Task: estimate the SOGGA11 result for a neutral copper antisite on the aluminum site in Y₂Cu₇Al (space group P-4m2, no. 115) (relative to the pure elements, supercell of 40 atoms) (remark: doubtful: it includes the strain energy of another functional's geometry).
Answer: E_f 0.62 eV

Task: estimate the r2SCAN result for ZrTi₂Al (space group Amm2, no. 38).
Answer: total magnetic moment per atom 0.00 μB/atom

Q: What does r2SCAN give for MgAu₄Ga (space group Cmmm, no. 65)?
A: The real dielectric function ε1(633 nm) is -14 and the dielectric loss factor ε″ at 633 nm wavelength is 13.

Q: What does HSE06 give for C₁₆H₁₇IO₃ (space group P-1, no. 2)?
A: The computed bandgap is 4.31 eV.

Q: What does r2SCAN give for V₃CoGaSe₈ (space group R3m, no. 160)?
A: The highest spin magnetic moment among all atomic sites is 1.385 μ_B.

Task: estimate the HSEsol result for Ag₈Ga₇AlTe₈S₈ (space group P1, no. 1).
Answer: cell volume per atom 25.0 Å³/atom

Q: What does HSE06 + SOC give for holes in the valence band of CaBi₄S₇ (space group Cm, no. 8)?
A: The 600 K Seebeck coefficient when doped to 1e+18 carriers per cubic centimeter is 610 μV K⁻¹, the 600 K Seebeck coefficient when doped to 1e+19 carriers per cubic centimeter is 416 μV K⁻¹, the 600 K Seebeck coefficient when doped to 1e+20 carriers per cubic centimeter is 244 μV K⁻¹ and the 600 K Seebeck coefficient when doped to 1e+21 carriers per cubic centimeter is 98 μV K⁻¹.

Task: estimate the r2SCAN result for FrAm(SO₄)₂ (space group P-1, no. 2).
Answer: local magnetic moment on Am 5.45 μ_B

Task: estimate the r2SCAN result for La₆GeSi₂ (space group Immm, no. 71).
Answer: electron occupation of the 4p subshell per germanium atom 2.9, band center ε_4p − EF of occupied Ge states -1.77 eV, electron occupation of the 3p subshell per silicon atom 2.8 and band center ε_3p − EF of occupied Si states -2.17 eV

Task: estimate the r2SCAN result for La₂PdO₂ (space group I4/mmm, no. 139).
Answer: hole effective mass in the ab plane 0.15 m0

Task: estimate the r2SCAN result for AgScSi₂O₆ (space group C2/c, no. 15) (for T = 300 K).
Answer: lattice thermal conductivity along the a axis 2.6 W/m·K, lattice thermal conductivity κl in the b direction 2.2 W/m·K and κ_lat (c axis) 4.6 W/m·K

Q: What does r2SCAN give for Zr5Ni4P4 (space group I4/m)?
A: The plasma frequency ωp is 2.76 eV, the root mean square (RMS) electron velocity on the Fermi surface is 2.55 ×10⁵ m/s, the product of resistivity and mean free path is 17.9 ×10⁻¹⁶ Ω m², the lowest plasma frequency ωp is 2.38 eV, the maximum plasma frequency is 3.41 eV and the product of resistivity and electron mean free path along the most favourable axis is 12.5 ×10⁻¹⁶ Ω m².